Calculated properties

PBEsol+DMFT at 600 K with a fixed double counting, paramagnetic predicts that antiperovskite CdNi$_3$N has a band gap of the paramagnetic state from DMFT of 0.0 eV, a DMFT mass enhancement 1/Z of 1.47, a Sommerfeld coefficient γ per formula unit from DMFT of 10.1 mJ/(mol K²), a maximum instantaneous local moment along a single axis (DMFT) of 1.01 μB and a largest long-lived local moment of the paramagnet along a single axis from dynamical mean-field theory of 0.10 μB.

r2SCAN+rVV10 shifted to the HSE06 gap predicts that Bi$_2$Ba$_3$Te$_2$S$_4$ (R$\bar{3}$m) has a refractive index in the long-wavelength limit of 3.02, a clamped-ion dielectric permittivity ε(∞) of 9.14, an optical constant n at 589 nm of 4.01, a zero-frequency electronic birefringence Δn(0) of 0.202, a birefringence at 589 nm of 0.899 and a threshold energy for direct absorption of 1 per micrometer of 1.56 eV.

r2SCAN+U predicts that zinc cobalt iron oxide (ZnCoFe$_4$O$_8$) (R3m) has an incompressibility of 188 GPa.

HSE06 gives Sc6SnGe2Se3 (C2/m) a calculated energy gap including spin-orbit interaction of 0.00 eV.

r²SCAN predicts that lanthanum palladium gold arsenide (La$_2$Pd$_3$AuAs$_4$) (P$\bar{4}$m2) has a shortest Pd–As distance of 2.48 Å, a shortest Au–As distance of 2.63 Å and a shortest La–As distance of 3.32 Å.

HSE06 gives calcium bismuth bromide (Ca$_2$BiBr) (R$\bar{3}$m) (ε_[0001] = +1%, uniaxial) a mean transverse strain ε$_{trans}$ of -0.206 %.

r²SCAN gives the Sc-Hf-Pd compound ScHf$_2$Pd$_3$ (P4/mmm) a ρλ along the worst axis of 13.7 ×10⁻¹⁶ Ω m².

r²SCAN gives barium yttrium bismuth oxide (Ba$_2$YBiO$_6$) (R$\bar{3}$) a magnitude of C$_Q$(O) of 4.95 MHz and a frequency of the uppermost O NQR line of 1.48 MHz.

PET-OMat-S (machine-learned potential) predicts that the Sc-Pt-Zn compound ScPt$_6$Zn (P4/mmm) has an incompressibility of 199 GPa.

r2SCAN+rVV10 with HSE06 band edges gives trigonal lanthanum oxide (0001) covered by orthorhombic potassium cuprate(III) (010) a ΔE$_v$ (KCuO$_2$ relative to La$_2$O$_3$) of 1.23 eV and a ΔE$_c$ (KCuO$_2$ relative to La$_2$O$_3$) of -1.10 eV.

r²SCAN predicts that CaAl2TaS6 (P1) has a volume of 22.7 Å^3/atom.

r2SCAN+rVV10 predicts that CsNdZnTe3 (Cmcm) (remark: without LO-TO splitting) has a highest phonon wavenumber at q = 0 (without LO–TO splitting) of 185 cm⁻¹.

SOGGA11 gives the Ni-Co-Ga compound NiCo$_4$Ga$_3$ (P4/mmm) a volume of 12.3 Å^3/atom.

r²SCAN predicts that Y3Ag4Sn2Si2 (Immm) has a shear modulus μ of 42.7 GPa, a Young modulus of 111 GPa, a Poisson's coefficient ν of 0.30, a crystal density of 7.04 g cm⁻³ and a bulk modulus B of 90.9 GPa.

optB88-vdW gives the neutral Nb$_{i}$ defect in niobium tungsten molybdenum sulfide (NbW$_2$MoS$_8$) (Pmm2) (supercell of 24 atoms) (remark: doubtful: the cells may differ in a second way, such as a distortion that only some of them made, so their differences needn't come from the stated change) a density of states within about 0.4 eV of the Fermi energy of 0.272 states/eV per atom.

derived from HSE06, and from the study of doping limits (r2SCAN, against HSE06's band edges) predicts that CdZn3O4 (P3m1) has a doping-limit window width of 3.18 eV.

r²SCAN predicts that SrSnWO6 (P312) has a wavenumber of the lowest-lying optical phonon at the Brillouin zone centre (negative if imaginary) of 75.63 cm⁻¹, an average ε$_∞$ of 3.851, a long-wavelength index of refraction (isotropic average) of 1.962 and an optical birefringence (extraordinary minus ordinary) of -0.295.

r²SCAN gives a (100) slab of Co-Pt compound Co$_8$Pt (I4/mmm) a surface energy γ of 2.39 J m⁻².

r²SCAN predicts that strontium calcium sulfide (SrCa$_4$S$_5$) (C2/m) (T/K = 300) has an ω at 50% κ$_{ph}$ accumulation of 81 cm⁻¹ and an ω at 90% κ$_{ph}$ accumulation of 183 cm⁻¹.

r²SCAN gives BaK$_2$S$_{12}$O$_{12}$ (P2/c) an average Bader volume of K of 21.6 Å³, an average Bader volume of Ba of 23.2 Å³, an average Bader volume of S of 20.7 Å³ and an average Bader volume of O of 17.8 Å³.

r²SCAN gives the Ba-Zn-Ga compound Ba$_2$Zn$_7$Ga (P$\bar{4}$m2) an EFG tensor eigenvalue V$_{zz}$ for Ba of 1.66 ×10²¹ V/m², an asymmetry parameter of the electric field gradient at Ba of 0.05, a magnitude of C$_Q$(Ba) of 9.46 MHz, a frequency of the uppermost Ba NQR line of 4.73 MHz, an EFG tensor eigenvalue V$_{zz}$ for Ga of -3.52 ×10²¹ V/m² and an asymmetry parameter of the electric field gradient at Ga of 0.00.

r²SCAN gives ZrNb3Zn8 (P3m1) a N_4d(E$_F$) of Zr in states/(eV·Zr atom) of 1.12, a N_4d(E$_F$) of Nb in states/(eV·Nb atom) of 1.05 and a N_3d(E$_F$) of Zn in states/(eV·Zn atom) of 0.014.

r²SCAN predicts that Pr3Si2O8Cl (C2/c) (at 600 K) has a heat-carrier mean free path (median) of 4.0 nm, a median heat-carrier speed of 2.6 km s⁻¹ and a median phonon scattering time for heat-carrying modes of 1.7 ps.

r²SCAN predicts that the La-Ir-Ga compound La$_4$IrGa$_{12}$ (Im$\bar{3}$m) (remark: metallic, and in good metals electrons carry most of the heat) has a Pugh's ratio B/G of 1.43, a longitudinal elastic wave velocity (v$_l$) of 4.47 km s⁻¹, a transverse elastic wave velocity v$_t$ of 2.69 km s⁻¹, a Debye-averaged speed of sound of 2.97 km s⁻¹, a Θ$_D$ of 323 K and a minimum lattice thermal conductivity of 0.73 W m⁻¹ K⁻¹.

r²SCAN predicts that a (0001) slab of rubidium scandium chromium oxide (RbScCr$_2$O$_8$) (P$\bar{3}$m1) (terminated by a half-occupied layer of Rb over O) has a calculated E$_g$,surf of 2.64 eV.

r²SCAN gives a (001) slab of lithium calcium boride (LiCaB$_9$) (P4/mmm) a surface energy γ of 2.09 J m⁻².

r2SCAN+U gives thallium vanadium oxide (TlV$_4$O$_8$) (Cm) a ΔE$_f$ of -2.32 eV atom⁻¹.

r2SCAN+rVV10 predicts that C$_{32}$H$_{16}$F$_{12}$N$_6$O$_4$S$_8$Zn (P$\bar{1}$) has an average net Bader charge per F atom of -0.68 e.

r2SCAN+rVV10 gives amorphous Si55La26Zr19 oxynitride with 35% N (remark: a learned potential made the glass) a harmonic lattice specific heat C$_V$ at 500 K of 0.578 J/g·K and a harmonic lattice specific heat C$_V$ at 600 K of 0.608 J/g·K.

r²SCAN predicts that Au4InGa2 (R-3m) has a L* of 91, an a* coordinate in CIELAB color space of 1, a CIE 1976 b* coordinate of -1 and a chroma (C*$_{ab}$) of 1.

r2SCAN+rVV10 predicts that the fcc thorium(100)/cubic FeNi$_3$(100) interface has a W$_{sep}$ of 4.03 J m⁻², a smallest cross-interface atomic separation of 2.77 Å and a contact potential difference of -1.13 eV.

r2SCAN+rVV10 predicts that I4/mcm CuAl2(110) on P63/mmc Ti2InN(0001) has a W$_{sep}$ of 3.67 J m⁻², a smallest cross-interface atomic separation of 2.61 Å and a contact potential difference of -0.44 eV.